Simulation summary

α-boron (B) (R-3m, rhombohedral) | PET-OMAD-S (machine-learned potential) | entropy at 298.15 K 5.242 J/(mol K); vs lab value: B (phase not stated): standard entropy 5.86 J/(mol K) (298 K, crystalline)
t-hafnium oxide (HfO2), under 7.5 GPa pressure | DFT (r2SCAN) | entropy at 298.15 K 56.79 J/(mol K); vs lab value: HfO2 (monoclinic, P21/c) at ambient pressure: standard entropy 59.4 J/(mol K) (298 K)
trigonal GaAlAsSb (P3m1, trigonal) | DFT (r2SCAN) | entropy at 298.15 K 129.60 J/(mol K)
rhombohedral CdGaSbSe (R3m, rhombohedral) | DFT (PBEsol) | entropy at 298.15 K 162.00 J/(mol K)
CsMg4As3 (P4/mmm) | PET-OMAD-S (machine-learned potential) | entropy at 298.15 K 283.60 J/(mol K)
PtS-type platinum(II) oxide (PtO) | DFT (PBEsol) | entropy at 298.15 K 44.04 J/(mol K)
tetragonal HfNbCN (P4/mmm, tetragonal) | DFT (PBEsol) | entropy at 298.15 K 78.40 J/(mol K)
tetragonal TiRuRhAl (P4mm, tetragonal) | DFT (r2SCAN) | entropy at 298.15 K 101.28 J/(mol K)
rhombohedral NiCo3Si4 (R3, rhombohedral) | PET-OMAD-S (machine-learned potential) | entropy at 298.15 K 168.80 J/(mol K)
trigonal CaCd2Sb2 (P-3m1, trigonal) | PET-OMAD-S (machine-learned potential) | entropy at 298.15 K 226.70 J/(mol K)
VSe (P-6m2) | PET-OMAD-S (machine-learned potential) | entropy at 298.15 K 52.20 J/(mol K)
trigonal SrMg2Bi2 (P-3m1, trigonal) | DFT (r2SCAN) | entropy at 298.15 K 206.15 J/(mol K)